First-principles data

formula; symmetry; functional; result
SnNiPt3Ag3; Amm2, orthorhombic; SevenNet-l3i5 (machine-learned potential); "unit cell volume 266.6 Å³; number of atoms in the cell 16; volume per atom 16.66 Å³"
Si; -; Tersoff (force field); "unit cell volume 160.3 Å³; number of atoms in the cell 8"
Sn2Au6Sr; P4/mmm, tetragonal; r2SCAN; unit cell volume (9 atoms) 198.6 Å³
RuAg2F6; P42/mnm, tetragonal; r2SCAN; "unit cell volume 280.6 Å³; number of atoms in the cell 18"
MoSnCu6S8; Pm, monoclinic; PET-MAD-S 1.6 (machine-learned potential); "unit cell volume 300.4 Å³; number of formula units Z 1"
MgSe; P4/nmm, tetragonal; r2SCAN+D3(BJ); "unit cell volume 93.44 Å³; number of atoms in the cell 4; volume per atom 23.36 Å³"
Al2Ca3O6; P21, monoclinic; r2SCANh; "unit cell volume (Z = 2) 299.2 Å³; volume per atom 13.60 Å³"
GaIn3S3Se3; R3, rhombohedral; HSE12; "unit cell volume (hexagonal axes) 679.0 Å³; number of formula units Z 3"
GaNb2; P-62m, hexagonal; HSE06; "unit cell volume 154.4 Å³; number of atoms in the cell 9"
chalcopyrite AlAgS2; I-42d, tetragonal; HSE06; "unit cell volume (16 atoms) 341.9 Å³; volume per atom 21.37 Å³"
AuCaSi; P63/mmc, hexagonal; r2SCAN; unit cell volume (6 atoms) 131.5 Å³
ScCuBe2Te4; C2, monoclinic; PBEsol; "unit cell volume (Z = 2) 410.1 Å³; volume per atom 25.63 Å³"